DFT results

GGA-PBE gives Ir1 Ta1 (Cmcm, #63) a conventional cell volume (8 atoms) of 133.1 Å³.